Calculated properties

Crystal, Space group, System, Functional, Result
ordered In0.5Al2.5As2Bi, #156, -, mTASK, density of states N(E) averaged over approximately E_F ± 0.4 eV 0.049 states/eV per atom
MnCo2Ge, Fm-3m, "Ir substituting for Mn, 25% Ir", MVS, density of states N(E) averaged over approximately E_F ± 0.4 eV 0.499 states/eV per atom; near-E_F spin polarization -16.57 %; total magnetization of the cell 20.65 Bohr magnetons; maximum site-projected spin moment 3.381 Bohr magnetons
YNbSe4, C2/c, -2% biaxial strain in the (010) plane, DFT-PBEsol, density of states N(E) averaged over approximately E_F ± 0.4 eV 0.203 states/eV per atom; strain energy 7.322 meV atom⁻¹; average in-plane stress (σ_xx + σ_yy)/2 (tensile > 0) -2.471 GPa
ZrRuCoGa, F-43m, "neutral Zr-on-Ga antisite, 32-atom cell", hybrid DFT (HSE06), density of states N(E) averaged over approximately E_F ± 0.4 eV 0.290 states/eV per atom
Ti2HfTaC2N2, #8, 1/1 superlattice, HISS, density of states N(E) averaged over approximately E_F ± 0.4 eV 0.274 states/eV per atom
alpha-molybdenum diboride, #191, "nitrogen-for-boron substitution, 2.78% N-doped", DFT (r2SCAN), density of states N(E) averaged over approximately E_F ± 0.4 eV 0.393 states/eV per atom
Al3In2NAs4, #44, -, AM05, density of states N(E) averaged over approximately E_F ± 0.4 eV 0.054 states/eV per atom
Al5GaAs5Se, #1, lattice fixed to that of ScAl5As5Se, DFT (r2SCAN), density of states N(E) averaged over approximately E_F ± 0.4 eV 0.298 states/eV per atom
TaCo2Al, #225, "zirconium-for-tantalum substitution, site fraction 1/8", DFT (r2SCAN), density of states N(E) averaged over approximately E_F ± 0.4 eV 0.245 states/eV per atom; near-E_F spin polarization 95.13 %; total magnetization of the cell 15 Bohr magnetons; maximum site-projected spin moment 1.135 Bohr magnetons
W2V2STe7, P3m1, +2% biaxial strain in the (0001) plane, LAK, density of states N(E) averaged over approximately E_F ± 0.4 eV 0.220 states/eV per atom; near-E_F spin polarization 20.69 %; maximum site-projected spin moment 1.243 Bohr magnetons
Hf5C4N, C2/m, "neutral N-on-C antisite (site 2 of 2), 30-atom cell", HISS, density of states N(E) averaged over approximately E_F ± 0.4 eV 0.133 states/eV per atom
Pt2BiSbAs2, #4, -, optPBE-vdW, density of states N(E) averaged over approximately E_F ± 0.4 eV 0.250 states/eV per atom
La2AgSi3, #69, "lutetium-for-lanthanum substitution (next to 4 Ag and 8 Si), site fraction 1/8", WC, density of states N(E) averaged over approximately E_F ± 0.4 eV 0.406 states/eV per atom
CaCe3Se4, #65, -, DFT-PBEsol, density of states N(E) averaged over approximately E_F ± 0.4 eV 3.044 states/eV per atom; near-E_F spin polarization 62.67 %; maximum site-projected spin moment 0.894 Bohr magnetons
MgTi2Rh3, #123, "neutral vacancy on the titanium sublattice, simulation box of 24 atoms", r2SCAN+rVV10, density of states N(E) averaged over approximately E_F ± 0.4 eV 0.429 states/eV per atom
ordered Hf0.5Zr0.5NiAuSi2, #115, 1/1 superlattice, DFT (r2SCAN), density of states N(E) averaged over approximately E_F ± 0.4 eV 0.347 states/eV per atom